r²SCAN predicts that Ba2CaGa [Cmmm] has a magnetic moment per formula unit of 0.87 μB.
r2SCAN+rVV10 gives SBr2 (sulfur(II) bromide) [Fdd2] a magnetic moment of 0.00 μB/formula unit.
r²SCAN gives O25P6Sr10 [P3] a net moment per formula unit of 0.00 μB.
r2SCAN+rVV10 gives cubic perovskite lanthanum cobaltate (remark: doubtful; other calculations of this phase find no net moment) a magnetic moment per formula unit of 1.59 μB.